Computed values

According to r²SCAN + SOC, conduction-band electrons in B2 RbBr has a Seebeck coefficient at 300 K (doping 1e+18 per cm³) of -350 μV/K, a Seebeck coefficient at 300 K (doping 1e+19 per cm³) of -165 μV/K and a Seebeck coefficient at 300 K (doping 1e+20 per cm³) of -46 μV/K.
At the r²SCAN + SOC level, hole transport in CaGa4O7 (C2/c, monoclinic) shows a Seebeck coefficient at 300 K (doping 1e+18 per cm³) of 690 μV/K, a Seebeck coefficient at 300 K (doping 1e+19 per cm³) of 492 μV/K, a Seebeck coefficient at 300 K (doping 1e+20 per cm³) of 292 μV/K and a Seebeck coefficient at 300 K (doping 1e+21 per cm³) of 85 μV/K.